Formula, Symmetry, Method, Magnetic moment [μB per formula unit]
hexagonal SrZnSn, P6_3/mmc, r²SCAN, 0.00